According to HSE06, a Pd₂AuCu₂(001) slab (C2/m) (thickness t = 8.6 Å) has a calculated energy gap of 0.00 eV.
At the HSE06 level, substitutional fluorine on the oxygen site in a-HfO₂ (avg. over sites) (remark: this method missed its lab check; a learned potential made the glass; only 2 of 6 sites gave a value) shows a vertical transition level (0 → +1) relative to the valence band maximum of 3.60 eV and a vertical charge transition level below the CBM, charge 0 to +1 of 2.08 eV.
According to HSE06, TaVW₄Mo₂ (P4̄m2) has a density of states within about 0.2 eV of the Fermi energy of 0.303 states/eV per atom.
At the r2SCAN level, Ni₅AgCu₄Al₂ (Cm) shows a volume of 11.7 A^3/atom.
According to r2SCAN, SrLa₂HfO₆ (R3) has a Vzz(Sr) of 5.48 ×10²¹ V/m², an EFG asymmetry parameter η at the Sr site of 0.00, an unsigned quadrupole coupling constant (QCC) of Sr of 40.4 MHz, a highest Sr NQR frequency of 6.74 MHz, a Vzz(Hf) of 6.73 ×10²¹ V/m² and an EFG asymmetry parameter η at the Hf site of 0.00.
At the r²SCAN with HSE06 band edges level, a vacant vanadium site in brannerite-type MgV₂O₆ shows a (0/1-) CTL above the VBM of 1.75 eV, a (0/1-) CTL below the CBM of 2.41 eV, a (1-/2-) CTL above the VBM of 3.00 eV and a (1-/2-) CTL below the CBM of 1.16 eV.
At the r2SCAN level, NASICON-type AgHf₂(PO₄)₃ shows a K/μ of 2.49, a compressional wave velocity of 6.27 km/s, a transverse sound velocity of 3.21 km/s, a Debye sound velocity vD of 3.59 km/s, a θD of 442 K and a κ_min of 1.2 W/(m K).
According to a dielectric-dependent hybrid + SOC, the interface of β-Ga₁.₂₅Al₀.₇₅O₃ with β-Al₀.₅In₀.₂₅Ga₁.₂₅O₃, (2̄01) orientation, at the in-plane lattice constant of β-Ga₂O₃ has an electron barrier from β-Ga1.25Al0.75O3 into β-Al0.5In0.25Ga1.25O3 of -0.280 eV, a calculated Eg(β-Ga1.25Al0.75O3) of 5.731 eV and a calculated Eg(β-Al₀.₅In₀.₂₅Ga₁.₂₅O₃) of 5.183 eV.